Calculated properties

Within HSE06+SOC, rhombohedral MgCd<sub>4</sub>Te<sub>5</sub> (magnesium cadmium telluride) (R3m, no. 160) is found to have an intrinsic σ/τ along the a axis at 900 K of 0.00037 ×10¹⁸ per Ω m s.
Within r2SCAN+SOC, orthorhombic Ag<sub>2</sub>BaGeSe<sub>4</sub> (I222, no. 23) (remark: The undoped crystal's own electrons and holes change the coefficient by 10 μV/K or more up to 10¹⁸ per cm³ at 600 K and up to 10¹⁹ at 900 K, and the second set's often at heavier doping and lower temperature too. Those values hang on the gap, and on giving electrons and holes the same relaxation time. r2SCAN usually makes a gap too narrow. HSE06 gives these bands a gap of 0.93 eV) is found to have an intrinsic σ/τ along c at 300 K of 0.00024 ×10¹⁸ per Ω m s, an intrinsic σ/τ along c at 600 K of 0.039 ×10¹⁸ per Ω m s and an intrinsic σ/τ along c at 900 K of 0.27 ×10¹⁸ per Ω m s.
tetragonal Ag<sub>2</sub>ZnSnS<sub>4</sub> (silver zinc tin sulfide) (I-4, no. 82) was studied in r2SCAN+SOC (remark: The undoped crystal's own electrons and holes change the coefficient by 10 μV/K or more up to 10¹⁸ per cm³ at 900 K, and the second set's often at heavier doping and lower temperature too. Those values hang on the gap, and on giving electrons and holes the same relaxation time. r2SCAN usually makes a gap too narrow. HSE06 gives these bands a gap of 1.63 eV), where its electrical conductivity per relaxation time σ/τ of the undoped material at 600 K equals 0.00042 ×10¹⁸ per Ω m s and its electrical conductivity per relaxation time σ/τ of the undoped material at 900 K equals 0.018 ×10¹⁸ per Ω m s.
Within r2SCAN+SOC, SrHg2Sn2 (C2/m) (remark: The undoped crystal's own electrons and holes change the coefficient by 10 μV/K or more up to 10²¹ per cm³ at 300 K, up to 10²¹ at 600 K and up to 10²¹ at 900 K, and the second set's often at heavier doping and lower temperature too. Those values, of which some even have their sign reversed, hang on the overlap, and on giving electrons and holes the same relaxation time. r2SCAN can close a real gap) is found to have an electrical conductivity per relaxation time σ/τ of the undoped material in its most conductive direction at 300 K of 170 ×10¹⁸ per Ω m s, an electrical conductivity per relaxation time σ/τ of the undoped material in its most conductive direction at 600 K of 160 ×10¹⁸ per Ω m s, an electrical conductivity per relaxation time σ/τ of the undoped material in its most conductive direction at 900 K of 160 ×10¹⁸ per Ω m s, an intrinsic conductivity per relaxation time σ/τ at 300 K along the second most conductive axis of 160 ×10¹⁸ per Ω m s, an intrinsic conductivity per relaxation time σ/τ at 600 K along the second most conductive axis of 160 ×10¹⁸ per Ω m s and an intrinsic conductivity per relaxation time σ/τ at 900 K along the second most conductive axis of 160 ×10¹⁸ per Ω m s.
Within HSE06+SOC, chalcopyrite GaAgSe<sub>2</sub> is found to have an intrinsic σ/τ along the a axis at 900 K of 0.00071 ×10¹⁸ per Ω m s and an intrinsic σ/τ along c at 900 K of 0.00075 ×10¹⁸ per Ω m s.
tetragonal Zn<sub>2</sub>SiTe<sub>4</sub> (I-42m, no. 121) was studied in r2SCAN+SOC, where its electrical conductivity per relaxation time σ/τ of the undoped material at 900 K equals 0.0019 ×10¹⁸ per Ω m s.
Within HSE06+SOC, hexagonal Na<sub>6</sub>WP<sub>4</sub> (sodium tungsten phosphide) (P6<sub>3</sub>mc, no. 186) is found to have an intrinsic σ/τ along the a axis at 900 K of 0.00014 ×10¹⁸ per Ω m s and an intrinsic σ/τ along c at 900 K of 0.00032 ×10¹⁸ per Ω m s.
tetragonal NdPt<sub>3</sub>B (neodymium platinum boride) (P4mm, no. 99) was studied in r2SCAN+SOC (remark: The undoped crystal's own electrons and holes change the coefficient by 10 μV/K or more up to 10²¹ per cm³ at 300 K, up to 10²¹ at 600 K and up to 10²¹ at 900 K, and the second set's often at heavier doping and lower temperature too. Those values, of which some even have their sign reversed, hang on the overlap, and on giving electrons and holes the same relaxation time. r2SCAN can close a real gap. In the DFT code and without spin-orbit coupling, HSE06 gives these bands no gap), where its electrical conductivity per relaxation time σ/τ of the undoped material at 300 K equals 290 ×10¹⁸ per Ω m s, its electrical conductivity per relaxation time σ/τ of the undoped material at 600 K equals 290 ×10¹⁸ per Ω m s and its electrical conductivity per relaxation time σ/τ of the undoped material at 900 K equals 290 ×10¹⁸ per Ω m s.
hexagonal LiBaSb (lithium barium antimonide) (P6<sub>3</sub>/mmc, no. 194) was studied in HSE06+SOC, where its intrinsic σ/τ along the a axis at 600 K equals 0.00028 ×10¹⁸ per Ω m s, its intrinsic σ/τ along the a axis at 900 K equals 0.015 ×10¹⁸ per Ω m s, its intrinsic σ/τ along c at 600 K equals 0.00020 ×10¹⁸ per Ω m s and its intrinsic σ/τ along c at 900 K equals 0.011 ×10¹⁸ per Ω m s.
MoNiP2 (P63/mmc) was studied in r2SCAN+SOC (remark: The undoped crystal's own electrons and holes change the coefficient by 10 μV/K or more up to 10²¹ per cm³ at 300 K, up to 10²¹ at 600 K and up to 10²¹ at 900 K, and the second set's often at heavier doping and lower temperature too. Those values, of which some even have their sign reversed, hang on the overlap, and on giving electrons and holes the same relaxation time. r2SCAN can close a real gap. HSE06 gives these bands no gap), where its electrical conductivity per relaxation time σ/τ of the undoped material at 300 K equals 230 ×10¹⁸ per Ω m s, its electrical conductivity per relaxation time σ/τ of the undoped material at 600 K equals 230 ×10¹⁸ per Ω m s and its electrical conductivity per relaxation time σ/τ of the undoped material at 900 K equals 240 ×10¹⁸ per Ω m s.
Sr5Te4S (I4/mmm) was studied in r2SCAN+SOC, where its intrinsic σ/τ along the a axis at 900 K equals 8.2e-05 ×10¹⁸ per Ω m s and its intrinsic σ/τ along c at 900 K equals 4.2e-05 ×10¹⁸ per Ω m s.
tetragonal InLaOSe<sub>2</sub> (P4/nmm, no. 129) was studied in HSE06+SOC, where its intrinsic σ/τ along the a axis at 900 K equals 0.00039 ×10¹⁸ per Ω m s and its intrinsic σ/τ along c at 900 K equals 3.1e-05 ×10¹⁸ per Ω m s.